DFT results

crystal, symmetry, functional, "electrons per atom (filled shells, V 3d)", "band centre from the Fermi level (filled shells, V 3d) [eV]", "electrons per atom (filled shells, Rh 4d)", "band centre from the Fermi level (filled shells, Rh 4d) [eV]", "electrons per atom (filled shells, Zn 3d)", "band centre from the Fermi level (filled shells, Zn 3d) [eV]"
VRh6Zn5, Cmmm, DFT-r2SCAN, 3.7, -2.82, 8.6, -2.43, 10, -6.93